Compound & Space group & System & experiment & Method & Remark & Total magnetic moment per atom [μB per atom] \\
\hline
CaMgCrO4F & C2/c & - & - & r2SCAN+U & - & 0.00 \\
NiAlMo₂ & Cmmm, No. 65 & - & - & PBEsol+SOC & - & 0.04 \\
Fe₇As₆O₂₄ & P-1, No. 2 & - & - & r2SCAN+U & - & 0.00 \\
Sr₆Sb₂AsSe & P2₁/c, No. 14 & - & - & r2SCAN+rVV10 & - & 0.10 \\
FeMnLaO₅ & Pbam, No. 55 & - & - & r2SCAN+U & - & 0.25 \\
NbCsSeS₂ & P-1, No. 2 & - & - & r2SCAN+rVV10 & - & 0.00 \\
PuNa₂KCl₆ & R3, No. 146 & - & - & r2SCAN+U & - & 0.50 \\
Fe₄Zr₃Si₄ & Immm, No. 71 & - & - & r2SCAN & - & 0.00 \\
TaMnO₄ & C2/m, No. 12 & - & - & r2SCAN+U & - & 0.00 \\
RuBr₂Cl₂ & Cmmm, No. 65 & - & - & r2SCAN+rVV10 & - & 0.00 \\
MgCaS₂ & R-3m, No. 166 & - & - & r2SCAN & - & 0.00 \\
ε-TiO & - & - & - & r2SCAN+U & - & 0.00 \\
Y₂GeO₅ & C2/c, No. 15 & - & - & HSE06 & - & 0.00 \\
Co₂GdGe₂ & I4/mmm, No. 139 & - & - & LDA & - & 0.00 \\
AlFe₂Ge & P4/mmm, No. 123 & - & - & r2SCAN & - & 0.00 \\
Ga₄Co₃ & C2/m, No. 12 & - & - & r2SCAN & - & 0.42 \\
GaInTe₂ & Cm, No. 8 & - & - & HSE06+D3 & - & 0.00 \\
CaF2-type NiSi₂ & - & - & - & PBEsol & - & 0.00 \\
NiPd₂Fe & P2/m, No. 10 & at 4 GPa & - & PBEsol & - & 1.09 \\
FeNb₅ & P4/mmm, No. 123 & -0.8% (001) biaxial strain & - & PBEsol & - & 0.07 \\
LiIO3 & Pna21 & - & - & r2SCAN & - & 0.00 \\
Zn₂GeSe₄ & I-42m, No. 121 & - & - & HSE06 & - & 0.00 \\
AgB₂S₄O₁₆ & P-1, No. 2 & - & - & r2SCAN & - & 0.04 \\
PuTl₂RbI₆ & R3, No. 146 & - & - & r2SCAN+U & - & 0.50 \\
Cu₂AgSbS₄ & I-4, No. 82 & - & - & r2SCAN+rVV10 & - & 0.00 \\
MoEr₂O₅ & C2/m, No. 12 & - & - & r2SCAN & 4f moments left out & 0.00 \\
Ni₁₀Co₁₃B₆ & Fm-3m, No. 225 & - & - & r2SCAN & - & 0.80 \\
Sc10Sb3As3 & P-62m & - & - & r2SCAN & - & 0.16 \\
cubic antiperovskite InMn₃N & - & - & saturation moment per atom = 0.618 μB (perovskite, ferromagnetic, per Mn atom) & r2SCAN & - & 0.70 \\
RbMgZnF6 & Imma & - & - & r2SCAN & - & 0.11 \\
Mg6VO8 & Fm-3m & - & - & r2SCAN+U & - & 0.07 \\
Mn₄O₈H₃ & P-1, No. 2 & - & - & r2SCAN+U & the magnetic order is undecided & 0.00 \\